Compound, Symmetry, Method, Result
SrCo2SbO6, P312, r2SCAN+U, volume of the conventional unit cell 270.8 Å³; number of atoms in the cell 20; volume per atom 13.54 Å³
BaGaBi, P3m1, PET-OMAD-S (machine-learned potential), conventional cell volume 98.22 Å³; number of formula units Z 1